Calculated properties

At the PET-OMAD-S (machine-learned potential) level, Sc4CS3 [I4/mmm] shows a bulk modulus of 105 GPa.
At the PBEsol level, ZrPbO4 [I4_1/a] shows a mean electron effective mass of 0.36 m_e.
At the r2SCAN + SOC level, C6H9N5O4 [P-1] shows a valence spin splitting of 0.00 meV, a valence spin splitting coefficient α of 0.00 eV Å, a conduction spin splitting of 0.00 meV and a conduction spin splitting coefficient α of 0.00 eV Å.
At the LDA level, Sr7Bi3O2 [I4/mmm] shows a calculated band gap of 0.0 eV.
At the r2SCAN level, Ag4Zn5Ga2 [P2/m] shows a permittivity at 633 nm (ε1) of -24 and a permittivity at 633 nm (ε2) of 26.
According to r2SCAN, Na2VO2(PO4) [P2_1/c] has a bulk over shear modulus of 1.92, a longitudinal sound speed of 4.19 km/s, a transverse sound speed of 2.32 km/s, a mean sound speed of 2.59 km/s, a Debye temperature of 323 K and a minimum lattice thermal conductivity of 0.87 W/(m K).
At the r2SCAN with HSE06 band edges level, Rh substituting for Si in alpha-Si3N4 (site 6c at 0.08 0.51 0) shows a transition level above valence band (+1/0) of 1.81 eV, a transition level below conduction band (+1/0) of 4.32 eV, a transition level above valence band (0/-1) of 2.88 eV, a transition level below conduction band (0/-1) of 3.26 eV, a transition level above valence band (-1/-2) of 4.11 eV and a transition level below conduction band (-1/-2) of 2.03 eV.
At the r2SCAN level, TiRu3O8 [Immm] shows a rms displacement along one axis at 0 K (Ti) of 0.043 Å, a rms displacement along one axis at 0 K (Ru) of 0.029 Å and a rms displacement along one axis at 0 K (O) of 0.052 Å.
According to r2SCAN, the (100) surface of La2NiCuGe4 [Amm2] (top layer LaNiGe2, then LaCuGe2) has a work function of 3.8 eV.
According to r2SCAN+U, TlFeMo2O8 [P-3m1] has a net magnetic moment of 0.0 μB/atom.
According to r2SCAN+rVV10, AgInSiSe4 [I-4] has a highest phonon frequency of 446 cm-1, a highest longitudinal phonon frequency at gamma of 442 cm-1, a mean phonon frequency of 165 cm-1, a Debye temperature of the mean phonon frequency of 316 K, a widest phonon gap of 121 cm-1 and a zero point energy of 30.6 meV/atom.
At the r2SCAN level, SrAg2GaGe [I4mm] shows a permittivity at 633 nm (ε1) of -2.7 and a permittivity at 633 nm (ε2) of 10.
According to r2SCAN, YbBi2O4Br [P4/mmm] (at 600 K) has a frequency below which heat is carried in 100 nm grains (50%) of 67 cm-1 and a frequency below which heat is carried in 100 nm grains (90%) of 334 cm-1.
According to r2SCAN, RhAu2Ga8 [C2/m] has a states at the Fermi level per eV per atom of its element (Rh 4d) of 0.34, a states at the Fermi level per eV per atom of its element (Au 5d) of 0.086, a states at the Fermi level per eV per atom of its element (Ga 4s) of 0.079 and a states at the Fermi level per eV per atom of its element (Ga 4p) of 0.26.
At the r2SCAN+U level, V5O9 [P1] shows an electron mass (at 25° from the normal to the bc plane) of 3.6 m_e, an electron mass (at 20° from [1−11]) of 5.5 m_e and an electron mass (at 16° from b) of 17 m_e.
At the r2SCAN-L level, Pt3Au5 [Cmmm] shows a volume of 17 Å³/atom.
According to r2SCAN, popovite (Cu5O2(AsO4)2) has an elastic constant (C44) of 44.6 GPa, an elastic constant (C55) of 59.8 GPa, an elastic constant (C66) of 65.2 GPa, an elastic constant (C14) of -1.6 GPa, an elastic constant (C15) of -52.3 GPa and an elastic constant (C16) of -17.2 GPa.
At the r2SCAN level, Ca3Sm2UP6 [C2/m] (remark: 4f levels left out) shows an energy above hull of 34 meV/atom and a density of 4.84 g/cm³.
According to r2SCAN, Rb2NaRhF6 [Fm-3m] has an energy above hull of 0.0 meV/atom, a cohesive energy of 3.99 eV/atom and a density of 4.50 g/cm³. Measurements on it find a density of 4.42 g/cm³ (elpasolite, powder).
At the r2SCAN+rVV10 level, RbLi3Np2S6 [C2/m] shows an electron mass (along b) of 4.8 m_e and an electron mass (along a) of 16 m_e.
According to r2SCAN, Hf3Ni2Cu3 [P-62m] has a reflectance (450 nm) of 53 %, a reflectance (550 nm) of 49 %, a reflectance (633 nm) of 51 % and a reflectance (650 nm) of 53 %.
At the r2SCAN+U level, Rb2MnU3O11 [R-3c] shows a site moments (Mn) of 4.28 μB and a site moments (U) of 0.05 μB.
At the r2SCAN, from the optical spectrum level, Ba3Al5 [P6_3/mmc] shows a plasma energy of the free electrons of 2.51 eV.
According to r2SCAN, Cr3CoN [Cmcm] has a plasma frequency of 1.56 eV, a rms Fermi velocity of 1.25 ×10⁵ m/s, a resistivity times mean free path of 28.2 ×10⁻¹⁶ Ω m², a lowest plasma frequency of 1.21 eV, a highest plasma frequency of 2.01 eV and a resistivity times mean free path along best axis of 19.3 ×10⁻¹⁶ Ω m².